r2SCAN gives NaNiIO6 (space group P312) an electron density of states mass of 6.4 m_e, an effective density of conduction states at 300 K of 4.1e+20 per cm³, a distance to the next conduction band of 0.29 eV, a hole mass of 6.2 m_e, a hole density of states mass of 8.4 m_e and an effective density of valence states at 300 K of 6.1e+20 per cm³.
r2SCAN predicts that MgS (space group R3m) has a largest longitudinal e of 0.47 C/m², a largest longitudinal d of 8.1 pC/N, a largest shear d of 12.0 pC/N, a size of hydrostatic d of 0.4 pC/N, a largest longitudinal g of 130 mV m/N and a largest thickness coupling k2 of 3.9 %.